DD-r2SCANH with spin-orbit coupling predicts that AgZnGaSe$_{3}$ in Cm has a theoretical E$_{g}$ of 1.30 eV.